DFT results

According to PET-OMAD-S (machine-learned potential), TiGeSi2N4O2 [P1] has a volume of the unit cell (10 atoms) of 134.8 Å³.
At the PBE level, PbO2 [P42/nmc] shows a unit cell volume (Z = 2) of 82.26 Å³.
According to r²SCAN, Hf2PdGe2 [P4/mbm] has a unit cell volume (10 atoms) of 173.9 Å³.
According to r²SCAN, La4RhH12 [Im-3m] has a unit cell volume of 400.2 Å³ and a number of atoms in the cell of 34.
At the MACE-MPA-0 (machine-learned potential) level, ScInN2 [P4/mmm] shows a unit cell volume (4 atoms) of 49.01 Å³.
According to HSE06, Au5Pt3 [P4/mmm] has a unit cell volume (Z = 1) of 132.4 Å³.
According to PBE, VNi4As2 [P42/mnm] has a cell volume V (Z = 2) of 180.7 Å³.
At the r²SCAN level, SrAg2Au2 [I4/mmm] shows a unit cell volume (10 atoms) of 226.6 Å³.
According to revTPSS, MnRh3 [Pm-3m] has a volume of the unit cell (4 atoms) of 53.20 Å³.
According to r2SCAN+rVV10, β-Cd(OH)2 has a cell volume V (Z = 1) of 48.50 Å³.
According to LDA, SrAlSn [P-6m2] has a conventional cell volume (3 atoms) of 82.52 Å³.
At the r²SCAN level, AgAlMo2O8 [P2/c] shows a unit cell volume (24 atoms) of 272.7 Å³.
According to SevenNet-l3i5 (machine-learned potential), Al3BiAs2O12 [C2] has a cell volume V (36 atoms) of 546.0 Å³.
At the r²SCAN level, BaCu2PdO4 [P4/mmm] shows a cell volume (Z = 1) of 123.9 Å³ and a volume per atom of 15.49 Å³.
At the r2SCAN+U level, CaNi2Cl6 [Fddd] shows a volume of the unit cell of 1613 Å³ and a number of atoms in the cell of 72.
At the HSE06 level, double perovskite Sr2SmBiO6 shows a cell volume (20 atoms) of 303.8 Å³ and a volume per atom of 15.19 Å³.
At the rVV10 level, BaSrIr2O6 [P3m1] shows a unit cell volume of 149.4 Å³, a number of atoms in the cell of 10 and a volume per atom of 14.94 Å³.
At the PET-OMAD-S (machine-learned potential) level, HfTiC2 [Pmmn] shows a unit-cell volume (8 atoms) of 88.97 Å³.
At the r²SCAN level, Li3Al5 [Cmmm] shows a unit-cell volume (Z = 2) of 257.8 Å³.
At the LDA level, Pt2Rh [P-3m1] shows a unit cell volume (Z = 1) of 43.00 Å³.
At the EAM (force field) level, NiFe [P4/nmm] (remark: doubtful: it relaxed to a cell whose proportions differ from the given one's by over 8%) shows a cell volume of 42.87 Å³, a number of atoms in the cell of 4 and a volume per atom of 10.72 Å³.
According to r²SCAN, RuIr3Cu2B3 [Amm2] has a conventional cell volume of 200.7 Å³, a number of formula units Z of 2 and a volume per atom of 11.15 Å³.
At the r2SCAN+rVV10 level, Cs2NaSb [Cmcm] shows a unit-cell volume of 751.7 Å³, a number of formula units Z of 4 and a volume per atom of 46.98 Å³.
At the PET-OMat-S+D3(BJ) (machine-learned potential) level, 6H-PbI2 shows a cell volume V of 376.7 Å³, a number of atoms in the cell of 9 and a volume per atom of 41.85 Å³.
At the r2SCANh level, TlNdSe2 [R-3m] shows a conventional cell volume (hexagonal axes, Z = 3) of 372.1 Å³ and a volume per atom of 31.01 Å³.
At the r2SCAN+U level, Sr2MnO4 [I4/mmm] shows a volume of the conventional unit cell (14 atoms) of 179.3 Å³.
At the HISS level, AuAg4 [Immm] shows a unit cell volume of 176.5 Å³, a number of formula units Z of 2 and a volume per atom of 17.65 Å³.
According to optB88-vdW, LaPd2As2 [I4/mmm] has a cell volume (Z = 2) of 199.2 Å³.
At the r2SCAN-L level, Nb3Pt4 [I4/mmm] shows a cell volume V (14 atoms) of 235.4 Å³.
At the r2SCAN+rVV10 level, NiGa2Se4 [P-3m1] shows a volume of the unit cell of 157.6 Å³, a number of atoms in the cell of 7 and a volume per atom of 22.51 Å³.
At the r2SCAN+SOC level, ZnIn4P4S [R3m] shows a volume of the conventional unit cell (hexagonal axes, Z = 3) of 740.4 Å³ and a volume per atom of 24.68 Å³.
According to GFN1-xTB (tight binding), InGa3N4 [Pm] has a cell volume V of 111.1 Å³ and a number of formula units Z of 1.